Calculations on P-4m2 CdZnTe2(112) [zincblende (110)] on C2/m SrBi2O4(100) with r2SCAN+rVV10 with HSE06 band edges yield a valence band offset Ev(CdZnTe2) − Ev(SrBi2O4) of 1.37 eV and a conduction band offset Ec(CdZnTe2) − Ec(SrBi2O4) of -0.64 eV.
Calculations on P-3m1 SrZn2P2(0001) on Pm-3m BaZrO3(100) with r2SCAN+rVV10 with HSE06 band edges yield a valence band offset Ev(SrZn2P2) − Ev(BaZrO3) of 2.68 eV and a conduction band offset Ec(SrZn2P2) − Ec(BaZrO3) of -0.557 eV.
With r2SCAN+rVV10 with HSE06 band edges, we obtain for monoclinic HfO2(10-1) grown on cubic AgBr(110) a valence band offset Ev(HfO2) − Ev(AgBr) of -1.55 eV and a conduction band offset Ec(HfO2) − Ec(AgBr) of 2.17 eV.
Calculations on R-3m NaInSe2(10-11) on R-3m RbTmS2(0001) with r2SCAN+rVV10 with HSE06 band edges (remark: 4f levels left out) yield a valence band offset Ev(NaInSe2) − Ev(RbTmS2) of -0.806 eV and a conduction band offset Ec(NaInSe2) − Ec(RbTmS2) of -2.21 eV.
Calculations on P-3m1 SnSe2(0001) on Fd-3m Si(110), fit 4 with r2SCAN+rVV10 with HSE06 band edges yield a valence band offset Ev(SnSe2) − Ev(Si) of -0.327 eV and a conduction band offset Ec(SnSe2) − Ec(Si) of -0.174 eV.
With r2SCAN+rVV10 with HSE06 band edges, we obtain for Pnma CuSbS2(001) on R-3m RbLuSe2(10-14) a valence band offset Ev(CuSbS2) − Ev(RbLuSe2) of -0.72 eV and a conduction band offset Ec(CuSbS2) − Ec(RbLuSe2) of -1.73 eV.
With r2SCAN+rVV10 with HSE06 band edges, we obtain for I-42d ZnCN2(110) on I-42d CuAlS2(101) a valence band offset Ev(ZnCN2) − Ev(CuAlS2) of -1.75 eV and a conduction band offset Ec(ZnCN2) − Ec(CuAlS2) of 0.0298 eV.
Calculations on tetragonal Cu2HgSiTe4(001) grown on orthorhombic MoO3(100) with r2SCAN+rVV10 with HSE06 band edges yield a valence band offset Ev(Cu2HgSiTe4) − Ev(MoO3) of 2.76 eV and a conduction band offset Ec(Cu2HgSiTe4) − Ec(MoO3) of 0.25 eV.
With r2SCAN+rVV10 with HSE06 band edges, we obtain for cubic BaZrO3(100) grown on cubic BaSnO3(100) a valence band offset Ev(BaZrO3) − Ev(BaSnO3) of 0.174 eV and a conduction band offset Ec(BaZrO3) − Ec(BaSnO3) of 2.27 eV.
With hybrid DFT (HSE06), we obtain for F-43m InAs(110) on I-42d ZnSnSb2(110) (remark: not checked against measurements) a valence band offset Ev(InAs) − Ev(ZnSnSb2) of -0.66 eV and a conduction band offset Ec(InAs) − Ec(ZnSnSb2) of -0.74 eV.
Calculations on Pnma YAlO3(100) on Pm-3m BaSnO3(110) with r2SCAN+rVV10 with HSE06 band edges yield a valence band offset Ev(YAlO3) − Ev(BaSnO3) of 0.193 eV and a conduction band offset Ec(YAlO3) − Ec(BaSnO3) of 4.96 eV.
Calculations on R-3m SrCN2(01-12) on Pnma Sb2Se3(100), fit 2 with r2SCAN+rVV10 with HSE06 band edges yield a valence band offset Ev(SrCN2) − Ev(Sb2Se3) of -0.325 eV and a conduction band offset Ec(SrCN2) − Ec(Sb2Se3) of 2.74 eV.